Calculated properties

crystal, space group, method, remark, result
"melt-quenched amorphous In2O3–HfO2 (58.7 mol% In2O3, 41.3 mol% HfO2)", -, r2SCAN+rVV10, a learned potential made the glass, density 7.63 g/cm³
Sc3CuGa2, P-3m1, r²SCAN, -, bulk modulus 89 GPa